Calculated properties

When Cu2Pd3Ba (P6/mmm) is calculated with r2SCAN+rVV10, the unit-cell volume (Z = 1) is 107.0 Å³ and the volume per atom is 17.84 Å³.
When beta′-MoO3 (P2_1/c) is calculated with r2SCAN, the volume of the unit cell is 429.2 Å³ and the number of atoms in the cell is 32.
When Mn2PbO6 (P-31m) is calculated with r2SCAN+U, the unit cell volume (Z = 1) is 96.48 Å³.
When half-Heusler BiRhHf is calculated with PBEsol, the volume of the unit cell is 255.1 Å³ and the number of atoms in the cell is 12.
We ran SevenNet-0 (machine-learned potential) on Pd3FeTi4 (P4/mmm) and found that its volume of the unit cell is 120.4 Å³ and its number of formula units Z is 1.
When NaSr4B3N6 (Im-3m) is calculated with PBEsol, the conventional cell volume (Z = 2) is 419.4 Å³ and the volume per atom is 14.98 Å³.
When SnGeF4 (P2_1) is calculated with optB86b-vdW, the unit-cell volume (12 atoms) is 202.1 Å³.
When HgCd3S2Se2 (P3m1) is calculated with WC, the cell volume V is 212.7 Å³, the number of formula units Z is 1 and the volume per atom is 26.59 Å³.
When SnSrAuAgCl6 (R3) is calculated with r2SCAN+D3(BJ), the unit cell volume (hexagonal axes) is 845.3 Å³ and the number of atoms in the cell is 30.
We ran PBEsol on Rb3KBr2Cl2F4 (Amm2) and found that its cell volume V (24 atoms) is 592.4 Å³.
When NaRb3Ge4 (Cc) is calculated with r2SCAN, the unit cell volume is 1114 Å³ and the number of formula units Z is 4.
When TaW3 (Immm) is calculated with r2SCAN, the volume of the unit cell is 130.6 Å³ and the number of formula units Z is 2.
We ran r2SCAN+D3(BJ) on Mo2WSe3Te3 (Cm) and found that its cell volume V is 410.7 Å³ and its number of atoms in the cell is 18.
When TaP (P6_3/mmc) is calculated with r2SCAN (remark: doubtful), the unit cell volume (Z = 4) is 127.3 Å³.
When TcTiO4 (P2_12_12) is calculated with r2SCAN+U, the unit cell volume (12 atoms) is 127.1 Å³.
When ZrMnCu2S4 (Fmm2) is calculated with SevenNet-0 (machine-learned potential), the unit cell volume is 655.5 Å³ and the number of atoms in the cell is 32.
We ran r2SCAN on CdTi3 (P6_3/mmc) and found that its conventional cell volume (8 atoms) is 142.2 Å³.
When mullite-type Mn2SmO5 is calculated with r2SCAN+U, the conventional cell volume is 363.2 Å³ and the number of formula units Z is 4.
When L21 AlTiCo2 is calculated with RPBE, the volume of the unit cell is 203.2 Å³ and the number of formula units Z is 4.
We ran PBE on hP12-WB2 and found that its unit cell volume is 110.8 Å³ and its number of atoms in the cell is 12.
When Sn2ZnMgSb4 (I-4) is calculated with r2SCAN, the cell volume is 1590 Å³, the number of atoms in the cell is 48 and the volume per atom is 33.13 Å³.
We ran r2SCAN+D4 on U3Si (I4/mcm) and found that its volume of the conventional unit cell (16 atoms) is 301.6 Å³.
When SnNiIr2 (P4/mmm) is calculated with PBEsol, the unit cell volume (4 atoms) is 57.92 Å³.
We ran r2SCAN on Mo2GeCAs (P3m1) and found that its volume of the conventional unit cell is 74.05 Å³, its number of formula units Z is 1 and its volume per atom is 14.81 Å³.